DFT results

Mn(OH)Cl (space group P63mc) by r2SCAN+U+rVV10 -> spin-spiral energy gain over the lowest collinear state 0.4 meV per magnetic atom, real-space periodicity of the spiral magnetic order 5 Å, departure from collinearity between the closest mutually rotated neighbouring moments in the spiral 60 deg, magnitude of the spin-spiral wave vector q 687 ° per nm